Calculated properties

When Ti4Al in Imma, No. 74 is calculated with MACE-MPA-0 (machine-learned potential), the conventional cell volume (Z = 4) is 330.6 Å³.
We ran PBE+D3(BJ) on In2B4Sb3P3 in Amm2, No. 38 and found that its volume of the unit cell is 481.8 Å³, its number of formula units Z is 2 and its volume per atom is 20.07 Å³.